First-principles data

compound & symmetry & system & theory & remark & result \\
\hline
SrAsF & Cmcm & on the lattice of BaAsF & vdW-DF3-opt2 & doubtful: the k-mesh, or the interpolation on it, may be too coarse & density of states within about 0.2 eV of the Fermi energy 0.166 states/eV per atom \\
Hf3Sn & P6_3/mmc & - & LDA & - & density of states within about 0.2 eV of the Fermi energy 0.744 states/eV per atom \\
Ta7Cr & I4/mmm & - & r²SCAN-L & - & density of states within about 0.2 eV of the Fermi energy 1.288 states/eV per atom \\
TaRu3Ge2 & - & (101) film, about 11 Å thick (on the ordered crystal's own axes), with Pt for the outermost Ru & r2SCAN & - & density of states within about 0.2 eV of the Fermi energy 0.422 states/eV per atom \\
RuNi3Cu4 & Cmm2 & - & vdW-DF-C09 & - & density of states within about 0.2 eV of the Fermi energy 1.223 states/eV per atom; degree of spin polarisation around E_F -28.87 %; maximum atom-resolved spin moment 0.326 Bohr magnetons \\
FeCoPd6 & P4/mmm & at 5 GPa & PBEsol & - & density of states within about 0.2 eV of the Fermi energy 1.290 states/eV per atom; degree of spin polarisation around E_F -60.83 %; maximum atom-resolved spin moment 3.241 Bohr magnetons \\
YCoIr4 & Cmmm & at 2.5 GPa & r²SCAN+rVV10 & - & density of states within about 0.2 eV of the Fermi energy 1.236 states/eV per atom \\
CaLa & P4/nmm & - & PBEsol & - & density of states within about 0.2 eV of the Fermi energy 1.277 states/eV per atom \\